First-principles data

At the r2SCAN meta-GGA level, tetragonal intermetallic Sc<sub>4</sub>CoCu<sub>3</sub> in P4/mmm shows a Sc–Co nearest-neighbor distance of 2.74 angstrom and a Sc–Cu nearest-neighbor distance of 2.80 angstrom.

According to r2SCAN meta-GGA, monoclinic barium tin oxide (BaSnO<sub>3</sub>) in C2/c has a theoretical E<sub>g</sub> of 3.16 eV. Experimentally, BaSnO3 (cubic perovskite, Pm-3m) has a band gap of 2.99 eV (single crystal, 298 K, indirect, melt-grown, undoped, optical absorption).

According to r²SCAN shifted to the HSE06 gap, triclinic bismuth indium tantalum oxide (BiInTa<sub>2</sub>O<sub>8</sub>) in P-1 has a RI (long-wavelength limit) of 2.22, an electronic dielectric constant of 4.93, a n at 589 nm of 2.29, a birefringence in the long-wavelength limit of 0.066, a birefringence value (Δn) at λ = 589 nm of 0.072 and an Abbe value of 25.

At the r2SCAN meta-GGA level, cubic potassium calcium magnesium hydride (K<sub>2</sub>CaMgH<sub>6</sub>) in Fm-3m shows an electron occupation of the 3p subshell per potassium atom of 6.0, a centre of gravity of the occupied K 3p states with respect to the top of the valence band of -12.70 eV, an electron occupation of the 1s subshell per hydrogen atom of 1.6 and a centre of gravity of the occupied H 1s states with respect to the top of the valence band of -1.04 eV.

At the r²SCAN+rVV10 level, tetragonal Cu2 Ge1 Mg1 Te4 in I-42m shows a formation enthalpy of -0.31 eV per atom.

At the r2SCAN meta-GGA level, orthorhombic lithium copper sulfide (Li<sub>3</sub>CuS<sub>8</sub>) in P2<sub>1</sub>2<sub>1</sub>2 shows a reflectance difference between polarizations at 633 nm of 65 points, a mean interband contribution to Im ε between 800 and 2500 nm of 13.8, a volume-normalized absorption cross-section of a small spherical particle in water, averaged over λ = 700–1350 nm of 16.9 μm² per μm³ and a volume-normalized absorption cross-section of a small spherical particle in water, averaged over λ = 400–700 nm of 27.2 μm² per μm³.

At the r²SCAN+U and HSE06 level, CaCrB3O7 in Cmme shows a static dielectric constant κ of 11.1.

According to r2SCAN meta-GGA, rhombohedral strontium platinum boride (SrPt<sub>12</sub>B<sub>6</sub>) in R-3m has a formation enthalpy of -0.35 eV per atom.